Calculated properties

With DFT-PBEsol, we obtain for Mg2ScWO6 (space group C2/m) a volume of the conventional unit cell of 220.0 Å³ and a number of atoms in the cell of 20.
Calculations on ZrTiV10 (space group C2/m) with BEEF-vdW yield a volume of the conventional unit cell (24 atoms) of 349.3 Å³.
Calculations on TaSi₃C₄ (space group P3m1, trigonal) with PET-OMAD-S (machine-learned potential) yield a volume of the conventional unit cell of 180.2 Å³ and a number of atoms in the cell of 16.
With DFT-r2SCAN, we obtain for GdNiGa5 (space group P4/mmm) a volume of the conventional unit cell of 121.5 Å³ and a number of formula units Z of 1.
With DFT-r2SCAN, we obtain for Th₄C₃Sb (space group R-3m, rhombohedral) a volume of the conventional unit cell (hexagonal axes, Z = 3) of 533.3 Å³.
Calculations on Ti₂K₂S₅ (space group C2/c, monoclinic) with r²SCANh yield a volume of the conventional unit cell (36 atoms) of 871.9 Å³.
Calculations on FeCo₂BSn (space group P4/mmm, tetragonal) with DFT-PBE yield a volume of the conventional unit cell of 58.33 Å³ and a number of atoms in the cell of 5.
Calculations on Mo2NiCuAl4 (space group Amm2) with DFT-HSE06 yield a volume of the conventional unit cell of 219.3 Å³ and a number of atoms in the cell of 16.
Calculations on RuCs₂Cl₄Br₂ (space group I4/mmm, tetragonal) with DFT-r2SCAN yield a volume of the conventional unit cell (Z = 2) of 572.6 Å³.
Calculations on 1T-hafnium disulphide with DFT (LDA) yield a volume of the conventional unit cell of 61.47 Å³ and a number of formula units Z of 1.
With TM, we obtain for Ta7W (space group Cmmm) a volume of the conventional unit cell of 281.9 Å³ and a number of formula units Z of 2.
Calculations on ScRb₂Cl₅ (space group P4/mmm, tetragonal) with DFT-PBEsol yield a volume of the conventional unit cell (Z = 1) of 254.2 Å³.
Calculations on SnCdCu₂Te₂S₂ (space group C2, monoclinic) with r²SCAN+rVV10 yield a volume of the conventional unit cell of 400.0 Å³ and a number of atoms in the cell of 16.
With r²SCAN+D3(BJ), we obtain for PtTaTe₄ (space group P2/m, monoclinic) a volume of the conventional unit cell (6 atoms) of 165.0 Å³.
Calculations on γ′-tetrairon mononitride with rVV10 yield a volume of the conventional unit cell (5 atoms) of 55.20 Å³ and a volume per atom of 11.04 Å³.
Calculations on SnSc₄B₂Se (space group P-6m2, hexagonal) with MACE-MPA-0 (machine-learned potential) yield a volume of the conventional unit cell of 152.5 Å³, a number of atoms in the cell of 8 and a volume per atom of 19.06 Å³.